r²SCAN run on La5InS8 [I-4] finished: max. phonon frequency = 296 cm⁻¹, maximum longitudinal phonon frequency at the Gamma point = 296 cm⁻¹, DOS-weighted average phonon frequency ωav = 157 cm⁻¹, Debye temp. (from avg. phonon frequency) = 301 K, largest gap in the vibrational density of states (VDOS) = 0 cm⁻¹, energy of zero-point lattice vibrations = 29.2 meV per atom
r²SCAN run on VRhAs [Pnma] (remark: may be too low, without LO-TO splitting) finished: max. phonon frequency = 301 cm⁻¹